Calculated properties

low quartz (SiO$_2$)
functional: r²SCAN
volume of the unit cell: 113.5 Å³
number of atoms in the cell: 9

Hf1 O8 Sr6 (space group Fm$\bar{3}$m)
functional: PBEsol
volume of the unit cell: 1023 Å³
number of atoms in the cell: 60

HfZrO4 (space group Pmmn)
functional: PET-OMat-S (machine-learned potential)
volume of the unit cell: 136.8 Å³
number of atoms in the cell: 12
volume per atom: 11.40 Å³

Ca4 Cd1 Li2 Zn1 (space group R$\bar{3}$m)
functional: PBEsol
volume of the unit cell (hexagonal axes): 644.9 Å³
number of formula units Z: 3

VCo (space group Pm-3m)
functional: r²SCAN
volume of the unit cell: 24.10 Å³
number of formula units Z: 1

LuScV2O8 (space group I-4)
functional: r²SCAN+D3(BJ)-ATM
volume of the unit cell (Z = 2): 259.0 Å³

Ag1 Cu1 Sn1 Te3 (space group Cc)
functional: r²SCAN+rVV10
volume of the unit cell (24 atoms): 731.0 Å³

Ba2 Fe2 Li1 N3 (space group C2/c)
functional: r²SCAN
volume of the unit cell: 549.8 Å³
number of atoms in the cell: 32